- Ca2Pd(PO4)2 in C2/m, No. 12, CB electrons: r2SCAN + spin-orbit coupling S at carrier concentration 1e+18 cm⁻³ and T = 900 K -785 μV/K, S at carrier concentration 1e+19 cm⁻³ and T = 900 K -587 μV/K, S at carrier concentration 1e+20 cm⁻³ and T = 900 K -388 μV/K, S at carrier concentration 1e+21 cm⁻³ and T = 900 K -182 μV/K
- CuHfZrS4 in Imma: r²SCAN N(E_F) including spin-orbit coupling 0.38 per eV per atom, cohesive energy with SOC 5.42 eV per atom